Computed values

LiCuH2 (space group P4/mmm) | optB88-vdW | volume of the conventional unit cell: 30.01 Å³ | number of formula units Z: 1